Computed values

## Co₄NiIn₅ (#123), (110) surface, film thickness 8.7 Å
HSE12 results
magnetic moment per atom: 0.72 μ_B/atom

## NiCr₃O₆ (#146)
r2SCAN+U results
magnetic moment per atom: 0.00 μ_B/atom

## C10H10N12NiO2 (P21/c)
r2SCAN+rVV10 results
magnetic moment per atom: 0.06 μ_B/atom

## MgRuIrO6 (P-31c)
r²SCAN results
magnetic moment per atom: 0.11 μ_B/atom